Formula; Symmetry; Case; Theory; Result
AgInSe2 (silver indium selenide); P3m1, no. 156; -; PET-OMat-S (machine-learned potential); minimum optical phonon frequency ω_min at the Γ point (imaginary modes negative) 32.32 cm⁻¹
Co-Au-Ag compound CoAuAg2; R3m, no. 160; -; r2SCAN meta-GGA; minimum optical phonon frequency ω_min at the Γ point (imaginary modes negative) 44.99 cm⁻¹
Ca2La4Sn2PN; I4/mmm; -; SevenNet-l3i5 (machine-learned potential); minimum optical phonon frequency ω_min at the Γ point (imaginary modes negative) -49.21 cm⁻¹
SiC; Imm2, no. 44; at 8 GPa; r2SCAN meta-GGA; minimum optical phonon frequency ω_min at the Γ point (imaginary modes negative) 322.5 cm⁻¹
In4Ga3P3As4; R3m; -1.5% uniaxial strain along [0001]; DFT (PBEsol); minimum optical phonon frequency ω_min at the Γ point (imaginary modes negative) 28.98 cm⁻¹
Ag9NTe3; Pm-3m, no. 221; -; PET-MAD-S 1.6 (machine-learned potential); minimum optical phonon frequency ω_min at the Γ point (imaginary modes negative) -35.10 cm⁻¹
RbNaZnO2 (rubidium sodium zinc oxide); C2/c, no. 15; on the lattice of KNaZnO2; HSE06 hybrid DFT; minimum optical phonon frequency ω_min at the Γ point (imaginary modes negative) 57.80 cm⁻¹
NbTiVSi6 (niobium titanium vanadium silicide); Fmm2, no. 42; -; PET-OMAD-S (machine-learned potential); minimum optical phonon frequency ω_min at the Γ point (imaginary modes negative) 111.8 cm⁻¹
Co-Fe compound Co2Fe3; C2/m, no. 12; +1.2% biaxial strain in the (001) plane; PET-OMat-S (machine-learned potential); minimum optical phonon frequency ω_min at the Γ point (imaginary modes negative) 147.9 cm⁻¹
ordered Sn0.5Ge0.5; Pmna, no. 53; +2% uniaxial strain along [010], other dimensions held; r2SCAN meta-GGA; minimum optical phonon frequency ω_min at the Γ point (imaginary modes negative) 40.40 cm⁻¹
ordered CaS0.75Se0.25; Pm-3m, no. 221; -; DFT (PBEsol); "minimum optical phonon frequency ω_min at the Γ point (imaginary modes negative) 98.16 cm⁻¹; Tr(κL)/3 at 300 K 14.22 W/(m·K); isotopically pure lattice thermal conductivity κ_pure at 300 K, averaged over x, y and z 14.86 W/(m·K)"
4H-Ag; P63/mmc, no. 194; -2% biaxial strain in the (0001) plane; GFN1-xTB (tight binding); minimum optical phonon frequency ω_min at the Γ point (imaginary modes negative) 39.76 cm⁻¹